Fe2O3 (R-3c) / DFT-LDA (remark: other calculations of this phase find no net moment) / total magnetic moment: 2.04 μB per formula unit
Ti3ON (R3m) / r2SCAN meta-GGA / total magnetic moment: 0.00 μB per formula unit
tavorite-type LiMgSO4F / HSE06 hybrid DFT / total magnetic moment: 0.00 μB per formula unit
SnSrN2 (P4/nmm) / r2SCAN meta-GGA / total magnetic moment: 0.00 μB per formula unit
MoTcRh2 (I-4m2) / GGA-PBEsol / total magnetic moment: 0.00 μB per formula unit
TiMn2O6 (P-31m) / r2SCAN+U / total magnetic moment: 0.00 μB per formula unit
IrK3O5 (P1) / r2SCAN meta-GGA / total magnetic moment: 0.00 μB per formula unit
MnSi2 (P4/mmm) / MS2 (remark: other calculations of this phase find no net moment) / total magnetic moment: 0.79 μB per formula unit
MnS2 (R-3m) / rVV10+SOC (remark: other calculations of this phase find no net moment) / total magnetic moment: 2.94 μB per formula unit
MgLiN (P4/nmm) / rev-vdW-DF2 / total magnetic moment: 0.00 μB per formula unit
Ba3ClF5 (Amm2) / GGA-PBE / total magnetic moment: 0.00 μB per formula unit
PdPtCo2 (Cmmm) / GGA-PBEsol / total magnetic moment: 4.65 μB per formula unit
TiNiSb (F-43m) / PBE0 (remark: in its own antiferromagnetic order) / total magnetic moment: 0.00 μB per formula unit
CuRhZr2 (P21/m) / r2SCAN+rVV10 / total magnetic moment: 0.00 μB per formula unit
CoGdGe3 (Cmmm) / r2SCAN meta-GGA (remark: another spin order may be lower) / total magnetic moment: 7.55 μB per formula unit
Fe3N3H2 (P-1) / r2SCAN meta-GGA / total magnetic moment: 0.00 μB per formula unit
MoCdF6 (R-3) / DFT-LDA / total magnetic moment: 2.0 μB per formula unit
Ni5Pt (Cmmm) / HSE06 hybrid DFT / total magnetic moment: 4.67 μB per formula unit
Th2LaSb3 (P-3m1) / r2SCAN meta-GGA / total magnetic moment: 0.00 μB per formula unit
K2Au (I4/mcm) / GGA-PBE / total magnetic moment: 0.00 μB per formula unit
AsTeS2 (P1) / r2SCAN+rVV10 / total magnetic moment: 0.00 μB per formula unit
CuCsPo3Se (P212121) / r2SCAN+rVV10 / total magnetic moment: 0.00 μB per formula unit
Na4BaSbP (R3m) / r2SCAN meta-GGA / total magnetic moment: 0.00 μB per formula unit
As4O4Cl12 (P-1) / r2SCAN+D4 / total magnetic moment: 0.00 μB per formula unit